Calculated properties

At the DFT (r2SCAN) level, Ca2Pt4AlGe3 [P-4m2] shows a cell volume V of 185.4 Å³, a number of atoms in the cell of 10 and a volume per atom of 18.54 Å³.
According to vdW-DF3-opt2, Sn2SeS [Pmn2_1] has a unit cell volume of 206.2 Å³ and a number of formula units Z of 2.
At the DFT (r2SCAN) level, rock-salt YP shows a volume of the conventional unit cell of 183.4 Å³, a number of atoms in the cell of 8 and a volume per atom of 22.92 Å³.
At the DFT (r2SCAN) level, Sm2MgSiO6 [R-3] shows a cell volume V (hexagonal axes) of 315.9 Å³ and a number of formula units Z of 3.
According to DFT (PBE), Ti4GaC2Bi [P-6m2] has a unit cell volume of 119.8 Å³ and a number of atoms in the cell of 8.
According to DFT (r2SCAN), CsRbCl2 [P4/mmm] has a volume of the conventional unit cell of 131.9 Å³ and a number of formula units Z of 1.
At the PET-OMAD-S (machine-learned potential) level, In4BP5 [R3m] shows a unit-cell volume (hexagonal axes, Z = 3) of 678.1 Å³.
At the r2SCAN+D3(BJ)-ATM level, Ba2AlTaO6 [Fm-3m] shows a conventional cell volume (Z = 4) of 503.8 Å³ and a volume per atom of 12.60 Å³.